With r2SCAN+rVV10 with HSE06 band edges, we obtain for MoSe2(0001) covered by Sr2TiO4(001) a band offset VBM(Sr2TiO4) − VBM(MoSe2) of -0.198 eV and a band offset CBM(Sr2TiO4) − CBM(MoSe2) of 1.94 eV. With r2SCAN+rVV10 with HSE06 band edges, we obtain for AgScSe2(0001) covered by rhombohedral InSe(0001) a band offset VBM(InSe) − VBM(AgScSe2) of -1.50 eV and a band offset CBM(InSe) − CBM(AgScSe2) of -1.73 eV. With r2SCAN+rVV10 with HSE06 band edges, we obtain for GdTaO4(001) covered by YAlO3(001) (remark: 4f levels left out) a band offset VBM(YAlO3) − VBM(GdTaO4) of -0.0752 eV and a band offset CBM(YAlO3) − CBM(GdTaO4) of 1.68 eV. Calculations on Mg2Si(111) covered by CaI2(0001) with r2SCAN+rVV10 with HSE06 band edges yield a band offset VBM(CaI2) − VBM(Mg2Si) of -3.76 eV and a band offset CBM(CaI2) − CBM(Mg2Si) of -0.0191 eV.